When Sr<sub>2</sub>Pd<sub>6</sub>AsTe [No. 59] is calculated with r2SCAN meta-GGA, the states at the Fermi level per eV per atom of its element (Sr 4d) is 0.24, the states at the Fermi level per eV per atom of its element (Pd 4d) is 0.22, the states at the Fermi level per eV per atom of its element (As 4s) is 0.034, the states at the Fermi level per eV per atom of its element (As 4p) is 0.34, the states at the Fermi level per eV per atom of its element (Te 5s) is 0.049 and the states at the Fermi level per eV per atom of its element (Te 5p) is 0.32.
When Y<sub>3</sub>CuTe<sub>2</sub> [No. 12] is calculated with r2SCAN+rVV10, the states at the Fermi level per eV per atom of its element (Y 4d) is 1.18, the states at the Fermi level per eV per atom of its element (Cu 3d) is 0.073, the states at the Fermi level per eV per atom of its element (Te 5s) is 0.009 and the states at the Fermi level per eV per atom of its element (Te 5p) is 0.12.
When LaNiPdSbAs [No. 129] is calculated with r2SCAN meta-GGA, the states at the Fermi level per eV per atom of its element (As 4s) is 0.019 and the states at the Fermi level per eV per atom of its element (As 4p) is 0.42.
We ran r2SCAN meta-GGA on Mg<sub>2</sub>VPd<sub>8</sub> [No. 12] and found that its states at the Fermi level per eV per atom of its element (V 3d) is 1.77 and its states at the Fermi level per eV per atom of its element (Pd 4d) is 0.37.
We ran r2SCAN meta-GGA on Mn<sub>5</sub>Co<sub>6</sub>As [No. 71] and found that its states at the Fermi level per eV per atom of its element (Mn 3d) is 0.59, its states at the Fermi level per eV per atom of its element (Co 3d) is 0.55, its states at the Fermi level per eV per atom of its element (As 4s) is 0.040 and its states at the Fermi level per eV per atom of its element (As 4p) is 0.12.
We ran r2SCAN meta-GGA on La<sub>2</sub>Pt<sub>4</sub>BiSb<sub>3</sub> [No. 115] and found that its states at the Fermi level per eV per atom of its element (Sb 5p) is 0.25.
We ran r2SCAN meta-GGA on Y<sub>2</sub>Pt<sub>3</sub>CuSi<sub>4</sub> [No. 115] and found that its states at the Fermi level per eV per atom of its element (Y 4d) is 0.54, its states at the Fermi level per eV per atom of its element (Pt 5d) is 0.20, its states at the Fermi level per eV per atom of its element (Cu 3d) is 0.12 and its states at the Fermi level per eV per atom of its element (Si 3p) is 0.29.
We ran r2SCAN meta-GGA on Lu<sub>5</sub>Rh<sub>4</sub>Ge<sub>10</sub> [No. 127] and found that its states at the Fermi level per eV per atom of its element (Lu 5d) is 0.39, its states at the Fermi level per eV per atom of its element (Lu 4f) is 0.003, its states at the Fermi level per eV per atom of its element (Rh 4d) is 0.37, its states at the Fermi level per eV per atom of its element (Ge 4s) is 0.034 and its states at the Fermi level per eV per atom of its element (Ge 4p) is 0.23.